First-principles data

| compound | symmetry | functional | volume of the unit cell [Å³] | number of formula units Z |
|---|---|---|---|---|
| Al4Cu3LiO8 | No. 5 | MACE-MPA-0 (machine-learned potential) | 376.4 | 2 |